DFT results

With r2SCAN+rVV10, we obtain for PdSn4P2 (P2/m) a mean Bader basin volume (Pd) of 21.9 Å³, a mean Bader basin volume (Sn) of 24.4 Å³ and a mean Bader basin volume (P) of 27.7 Å³.
Calculations on hole transport in MoS₂ (molybdenum disulfide) (P6̄m2) with r2SCAN with spin–orbit coupling yield a highest power factor over relaxation time (with a coefficient of at least 100 microvolt per K, 600 K) of 13 ×10¹⁰ W/(m K² s).
Calculations on O₈SnSrV₂ (P3̄m1) (biaxially strained by -1.5% in the (112̄0) plane) with PBEsol yield an energy relative to the unstrained cell of 2.550 meV/atom and a mean in-plane stress, positive in tension of -1.790 GPa.
Calculations on a FMgNaS(001) slab (Pnma) with r2SCAN yield a surface ionization energy of 6.03 eV.
Calculations on AcO₆RuSn (P3̄1c) with HSE06 yield a computed band gap of 2.68 eV.
Calculations on a substitutional aluminum impurity at the zinc site (Al_Zn) in ordered Cd₀.₁₂₅Zn₀.₈₇₅Se (F4̄3m) (24g (0.0, 0.25, 0.25)) with HSE06 (remark: further charges may be stable) yield a transition level above valence band (+1/0) of 2.19 eV and a transition level below conduction band (+1/0) of 0.02 eV.
With HSE06, we obtain for Ba₃O₅Rh (P4/mbm) a computed band gap of 1.20 eV.
With r2SCAN+rVV10, we obtain for Sc₂Te₄V (Cm) a mean spins with what they induce (V) of 3 μB.
Calculations on a substitutional chlorine impurity at the sulfur site (Cl_S) in AsS (arsenic monosulfide) (Pbcn) (on the 8d position, fractional coordinates 0.13, 0.12, 0.45) with HSE06 yield a transition level above valence band (+1/-1) of 0.92 eV and a transition level below conduction band (+1/-1) of 0.29 eV.
Calculations on K3Pu3TeS8 (R-3m) with r2SCAN+rVV10 yield a mean Bader charge (K) of 0.82 e, a mean Bader charge (Pu) of 1.82 e, a mean Bader charge (Te) of 1.27 e and a mean Bader charge (S) of -1.15 e.
Calculations on the monoclinic Ba₂ZnO₃(001)/cubic Ge(100) interface with r2SCAN+rVV10 yield a work of separation of 1.26 J/m², a shortest distance across of 1.87 Å and an interface dipole of -2.29 eV.
Calculations on Co₁₄FeMn (Cmmm) with r2SCAN yield a density of 8.70 g/cm³, an energy above competing phases of 2 meV/atom, a cohesive energy of 4.69 eV/atom and a states at Fermi level of 0.83 per eV per atom.
With r2SCAN, we obtain for La₂Rh₂Zn₁₅ (R3̄m) a permittivity at 633 nm (ε1) of -9.0 and a permittivity at 633 nm (ε2) of 19.
With r2SCAN, with independent particles, we obtain for N₆Ta₄Ti (P6₃22) a film's extinction coefficient k at 248 nm of 1.63 and a film's refractive index n at 248 nm of 2.78.
With r2SCAN with spin–orbit coupling, we obtain for hole transport in BiGaO₃ (R3c) a Seebeck coefficient at 600 K (doping 1e+18 per cm³) of 830 μV/K, a Seebeck coefficient at 600 K (doping 1e+19 per cm³) of 632 μV/K, a Seebeck coefficient at 600 K (doping 1e+20 per cm³) of 434 μV/K and a Seebeck coefficient at 600 K (doping 1e+21 per cm³) of 238 μV/K.
With optB88-vdW, we obtain for ZrSe₂ (zirconium diselenide) (R3m) a density of states within about 0.4 eV of the Fermi level of 0.534 states/eV per atom, a shear modulus (Hill average) of 17.11 GPa, a Young's modulus (Hill average) of 44.35 GPa, an elastic constant C11 of 115.0 GPa, an elastic constant C12 of 43.62 GPa and an elastic constant C13 of 10.14 GPa.
Calculations on GaScZr (I4mm) with r2SCAN yield a colour CIELAB (L*) of 79, a colour CIELAB (a*) of -2, a colour CIELAB (b*) of 5 and a colour CIELAB (C*) of 6.
Calculations on hole transport in Bi₂CaHfO₆ (R3) with r2SCAN with spin–orbit coupling (remark: The holes are so heavy that they may hop rather than move in bands, which the calculation assumes) yield a Seebeck coefficient at 300 K (doping 1e+18 per cm³) of 784 μV/K, a Seebeck coefficient at 300 K (doping 1e+19 per cm³) of 586 μV/K, a Seebeck coefficient at 300 K (doping 1e+20 per cm³) of 388 μV/K and a Seebeck coefficient at 300 K (doping 1e+21 per cm³) of 191 μV/K.
Calculations on C14H18N2O5Zn (C2/c) with r2SCAN+rVV10 yield an electron mass (along c) of 2.1 m_e and an electron mass (normal to the bc plane) of 18 m_e.
With r2SCAN+rVV10, we obtain for the neutral bismuth vacancy (V_Bi) in BiFS₂Sr (P4/nmm) (bismuth-rich environment) (remark: ends as S on Bi's site beside a vacancy of S) a formation energy of 2.81 eV.
Calculations on Ce₃Ga₃Ge₂O₁₀S₃ (P6̄2c) with vdW-DF3-opt2 yield a net magnetic moment of 0.14 μB/atom.
Calculations on cubic HfO₂(111) covered by trigonal BaMg₂Bi₂(0001) with r2SCAN+rVV10 with HSE06 band edges yield a valence offset (film less substrate) of 4.85 eV and a conduction offset (film less substrate) of -0.0144 eV.
Calculations on C₁₇H₁₉IrOS (P1̄) with r2SCAN+rVV10 yield an electrons per atom (filled shells, O 2p) of 4.6, a band centre from the valence band top (filled shells, O 2p) of -4.57 eV, an electrons per atom (filled shells, S 3p) of 4.2 and a band centre from the valence band top (filled shells, S 3p) of -3.64 eV.
Calculations on Zr2TiAuN (P4/mmm) (on the lattice of Zr2VAuN) with HSE06 yield a net magnetic moment of 0.26 μB/atom.
With r2SCAN, we obtain for MnNi15Zn4 (P4/mmm) a volume of 11.0 Å³/atom.
With r2SCAN+U+rVV10 shifted to the HSE06 gap, we obtain for BaBr₈MnSr₂ (P2/m) an onset of direct absorption at 1 per μm of 5.24 eV, a computed onset above band gap of 0.50 eV, an onset of direct absorption at 10 per μm of 5.74 eV, a direct absorption at 589 nm of 0.00 per μm and an efficiency of an ideal solar cell 0.5 μm thick by direct absorption of 0.0 %.
With HSE06, we obtain for a substitutional gallium impurity at the aluminum site neighboring a substitutional zirconium impurity at the aluminum site (Ga_Al–Zr_Al) in α-alumina a transition level above valence band (+1/-1) of 6.07 eV and a transition level below conduction band (+1/-1) of 2.03 eV.
With r2SCAN, we obtain for AlIn₂Y (P4/mmm) a nearest neighbours (In–In) of 3.17 Å and a nearest neighbours (Y–Al) of 3.17 Å.
With a model fitted to full electron-phonon transport (PBEsol, on bands fitted to HSE06's, with spin-orbit coupling), we obtain for half-Heusler titanium cobalt antimonide (F4̄3m) (carriers: holes) a best power factor with holes, as a mean over directions, by a model fitted to full matrix elements of 36 μW/(cm K²).
With r2SCAN+rVV10, we obtain for Ca₈Sb₅Te (I4̄) a plasma frequency of 1.64 eV, a rms Fermi velocity of 2.61 ×10⁵ m/s, a resistivity times mean free path of 52.4 ×10⁻¹⁶ Ω m², a lowest plasma frequency of 1.64 eV, a highest plasma frequency of 1.65 eV and a resistivity times mean free path along best axis of 51.9 ×10⁻¹⁶ Ω m².
Calculations on CdCl₆InNp (P3̄1c) with r2SCAN+U yield a magnetisation of 0.16 T.
With r2SCAN, we obtain for Pd₄SbSc (C2/m) a mean Bader charge (Sc) of 1.64 e, a mean Bader charge (Pd) of -0.48 e and a mean Bader charge (Sb) of 0.29 e.